First-principles data

Q: What does r2SCAN give for rhombohedral Cu3TaSe3S (R3m, #160)?
A: The vibrational entropy (50 K) is 36.8 J/(mol K), the vibrational entropy (100 K) is 103.2 J/(mol K), the vibrational entropy (200 K) is 209.6 J/(mol K), the vibrational entropy (298 K) is 282.4 J/(mol K), the vibrational entropy (600 K) is 416.8 J/(mol K) and the vibrational entropy (1000 K) is 517.6 J/(mol K).